UCe₂CsS₈ (P1̄, triclinic) / r2SCAN+rVV10 / Cs 5p electron count per atom (filled states) 6.0 / band center ε_5p − E_VBM of occupied Cs states -7.57 eV / Ce 5d electron count per atom (filled states) 2.1 / Ce 4f electron count per atom (filled states) 1.0 / band center ε_4f − E_VBM of occupied Ce states -1.27 eV / U 6d electron count per atom (filled states) 2.7
amorphous 31.1B₂O₃·48.5SiO₂·20.5P₂O₅ / r2SCAN meta-GGA (remark: a learned potential made the glass) / ε(0) 3.989
MnIBr₄ (C2/c, monoclinic) / r2SCAN+U+rVV10 / mean atomic volume 32.9 Å^3/atom
Ni₉Mg₂Sr (R3̄m, rhombohedral) / r2SCAN meta-GGA / C11 207 GPa / C12 91.4 GPa / C13 80.6 GPa / C33 253 GPa / C44 62.6 GPa / C14 10.6 GPa
silver(111)–titanium dioxide (001) (anatase structure) interface / r2SCAN+rVV10 (remark: this method failed a lab check: a work of adhesion's change between two substrates) / work of separation 0.72 J/m^2 / adhesion work (no more than twice the surface energy of the metal) 0.72 J/m^2 / contact angle (CA) 115 degrees
ordered Rb₀.₅K₂.₅As (P3m1, trigonal) / r2SCAN0 / theoretical min. direct gap 1.523 eV
Ba3Nb2O7 (I4/mmm) / r2SCAN meta-GGA (remark: metallic, and in good metals electrons carry most of the heat) / κel at 300 K from the Wiedemann–Franz relation 36 W/m-K / bulk modulus divided by modulus of rigidity 2.04 / longitudinal speed of sound 6.01 km/s / transverse elastic wave velocity vt 3.27 km/s / Debye velocity 3.65 km/s / Debye temperature TD 440 K / glass limit of κ_lat 1.1 W/m-K
ZnH₆S₄O₁₆ (P2₁/c, monoclinic) / r2SCAN+rVV10 / C11 49.7 GPa / C12 31.3 GPa / C13 10.4 GPa / C22 73.3 GPa / C23 11.6 GPa / C33 27.1 GPa